Computed values

Au2Cl2S (P-1) / r2SCAN+rVV10 shifted to the HSE06 gap / refractive index at long wavelengths 3.76 / electronic permittivity 14.1 / birefringence at long wavelengths 2.532 / birefringence at 589 nm 1.207 / onset of direct absorption at 1 per μm 1.21 eV / theoretical onset above band gap 0.72 eV
KTmCl4 (C2/c) / r2SCAN+rVV10 shifted to the HSE06 gap / refractive index at long wavelengths 1.63 / electronic permittivity 2.65 / refractive index at 589 nm 1.65 / birefringence at long wavelengths 0.021 / birefringence at 589 nm 0.022 / Abbe number 44
Br2I4Rb2Th (C2/m) / r2SCAN+rVV10 shifted to the HSE06 gap / refractive index at long wavelengths 1.93 / electronic permittivity 3.72 / refractive index at 589 nm 2.00 / birefringence at long wavelengths 0.058 / birefringence at 589 nm 0.073 / Abbe number 19
K2PtTe2 (Immm) / r2SCAN+rVV10 shifted to the HSE06 gap / refractive index at long wavelengths 2.53 / electronic permittivity 6.39 / refractive index at 589 nm 2.99 / birefringence at long wavelengths 0.864 / birefringence at 589 nm 1.455 / onset of direct absorption at 1 per μm 2.34 eV